Simulation summary

With r2SCAN+rVV10, we obtain for DyAl2PBr6 (space group P-1) (remark: 4f moments left out) a total magnetic moment per atom of 0.00 μB per atom.

With r²SCAN, we obtain for Sc2ZrZn6 (space group P6/mmm) a total magnetic moment per atom of 0.10 μB per atom.

Calculations on anti-Ruddlesden-Popper Sr4Sb2O with r²SCAN yield a total magnetic moment per atom of 0.00 μB per atom.

With DFT-LDA, we obtain for FeTi2Si2 (space group P4/mbm) a total magnetic moment per atom of 0.33 μB per atom.

Experimentally, Co2CrGa (Fm-3m) has a saturation moment per atom of 0.752 μB (at 4.2 or 5 K). Calculations on Co2CrGa (space group Fm-3m) with r²SCAN yield a total magnetic moment per atom of 0.78 μB per atom.

Calculations on Zn3WO6 (space group Pa-3) with r²SCAN yield a total magnetic moment per atom of 0.00 μB per atom.

Calculations on Sc8RhZn2 (space group C2/m) with r²SCAN yield a total magnetic moment per atom of 0.13 μB per atom.

Calculations on YAcPuO6 (space group P-31c) with r²SCAN yield a total magnetic moment per atom of 0.22 μB per atom.